r2SCAN+rVV10 predicts that hexagonal SrAg5(10-10) on monoclinic SrGa4O7(100) has a minimum distance across the interface d_min of 2.35 Å and an interface dipole of -2.11 eV.
r2SCAN shifted to the HSE06 gap predicts that Li2U3V2O15 (No. 141) has a refractive index perpendicular to the c axis at 589 nm of 1.96 and an index of refraction for c-polarized light (589 nm) of 2.06.
r2SCAN+rVV10 gives Ta2MoSe4Te2 (No. 187) a ΔEf of -0.71 eV per atom.
r2SCAN+D3(BJ)-ATM gives BeZn3Te4 (P-43m) a ΔEf of -0.51 eV per atom.
r2SCAN meta-GGA predicts that monoclinic CuF2 has an electron effective mass for density of states calculations of 10 m_0, a conduction-band effective DOS at 300 K of 8.4e+20 per cm³, an energy separation to the next conduction band of the same spin of 0.00 eV, an effective mass of a hole (m*h) of 4.6 m_0, a valence-band density-of-states effective mass of 4.5 m_0 and a valence band effective density of states Nv at 300 K of 2.4e+20 per cm³.
r2SCAN meta-GGA predicts that Mg2RhGeSi (C2/m) has an interband ε2 averaged over 800–2500 nm of 32.
r2SCAN+rVV10 gives Pt2GeO6 (No. 12) (for T = 600 K) a median group velocity vg of the heat carriers in the direction of maximum thermal conductivity of 3.1 km/s and a median lifetime of heat-carrying phonons along the direction of highest thermal conductivity of 11 ps.
r2SCAN+rVV10 predicts that W2MoSe4S2 (No. 156) has a volume of 20.4 A^3/atom.
r2SCAN meta-GGA predicts that MgZn2TeO6 (C2/c) has an rms vibrational amplitude of magnesium along a single axis at T = 0 K of 0.053 Å, an rms vibrational amplitude of zinc along a single axis at T = 0 K of 0.043 Å, an rms vibrational amplitude of tellurium along a single axis at T = 0 K of 0.030 Å and an rms vibrational amplitude of oxygen along a single axis at T = 0 K of 0.056 Å.
r2SCAN meta-GGA predicts that YTaO4 (No. 14) (remark: without LO-TO splitting) has a highest-frequency Γ mode without LO–TO splitting of 869 cm-1. Experimentally, YTaO4 (M fergusonite (monoclinic)) has a highest zone-centre phonon of 825 cm⁻¹ (Raman-active modes only, Raman spectroscopy).
r2SCAN meta-GGA gives In5GaAlSb7 (No. 160) a density of 6.716 g/cm^3, an average distance from each atom to its closest neighbor of 2.965 Å, a cell parameter a of 4.252 Å, a length of lattice vector c of 72.16 Å and an average distance from the Sb site to its 6 nearest neighbors of 2.999 Å.
r2SCAN meta-GGA gives LiCd4As3 (R-3m) a Cd–As nearest-neighbor distance of 2.64 Å and a Li–As nearest-neighbor distance of 3.02 Å.
r2SCAN meta-GGA gives ZrTiNb (C2/m) a reflectance at a wavelength of 450 nm of 55 %, a reflectance at a wavelength of 550 nm of 58 %, a reflectance at a wavelength of 633 nm of 60 % and a reflectance at a wavelength of 650 nm of 61 %.
revPBE+D3 gives triclinic ZnMoO4 (remark: D3 may have made this false) an electronic contribution to the dielectric constant of 3.73.
DFT (PBEsol) gives InScB2N4 (No. 121) a lowest optical-branch frequency at the BZ center (negative for an imaginary mode) of 209.5 cm-1, a ⟨ε∞⟩ of 7.950, a mean long-wavelength refractive index of 2.820 and an extraordinary minus ordinary refractive index of 0.449.
r2SCAN meta-GGA predicts that Cs8HfMo6O24 (No. 12) has a second-order elastic constant C44 of 6.4 GPa, a second-order elastic constant C55 of 15.3 GPa, a second-order elastic constant C66 of 6.2 GPa, a second-order elastic constant C15 of 8.5 GPa, a second-order elastic constant C25 of 0.2 GPa and a second-order elastic constant C35 of 0.6 GPa.
r2SCAN+rVV10 with HSE06 band edges gives Nd on Y's site in BaYCuTe2Se (Cmcm) (in the growth that favours it most) a formation energy ΔEf with the Fermi level at the center of the bandgap of 0.10 eV.
DFT (PBEsol) predicts that Be6ZnS2Se5 (No. 160) has a single-crystal elastic constant C13 of 38.55 GPa, a single-crystal elastic constant C33 of 174.5 GPa, a single-crystal elastic constant C44 of 44.21 GPa, a Hill-averaged Poisson ratio of 0.242, a longitudinal sound velocity vl (polycrystalline) of 6.016 km/s and a shear sound speed (polycrystalline) of 3.509 km/s.
HSE06 with spin–orbit coupling gives the junction between Si0.09375Ge0.90625 and Hg0.3125Zn0.6875S, coherently strained to (110)-oriented GaAs (remark: this method failed a lab check: barrier for electrons) a conduction band offset of the second layer with respect to the first layer of -0.435 eV.
r2SCAN+rVV10 gives Cs5CuO2Se (P4/mmm) a ∂Eg/∂p of 39.6 meV/GPa, a computed bandgap volume deformation potential αV of -0.92 eV, a computed volume deformation potential of the minimum direct band gap of -0.91 eV and a hydrostatic bulk modulus of 23.2 GPa.
HSE06 with spin–orbit coupling predicts that the junction between AlAs0.25P0.75 and Ge, coherently strained to (110)-oriented Ge (remark: this method failed a lab check: barrier for electrons) has a conduction band offset of the second layer with respect to the first layer of 0.208 eV.
r2SCAN meta-GGA predicts that Te2SO4F6 (No. 19) (remark: signs depend on the cell's orientation) has a piezoelectric strain tensor component d14 of -21.4 pC/N, a piezoelectric strain tensor component d25 of -13.3 pC/N and a piezoelectric strain tensor component d36 of -19.8 pC/N.
r2SCAN meta-GGA gives Sr2MgGa3Sn4 (P-4m2) a second-order elastic constant C11 of 59.0 GPa, a second-order elastic constant C12 of 49.4 GPa, a second-order elastic constant C13 of 32.8 GPa, a second-order elastic constant C33 of 66.1 GPa, a second-order elastic constant C44 of 21.0 GPa and a second-order elastic constant C66 of 7.8 GPa.
r2SCAN meta-GGA predicts that Hf4GaC2Bi (No. 187) has a product of resistivity and electron mean free path along the least favourable axis of 81.3 ×10⁻¹⁶ Ω m².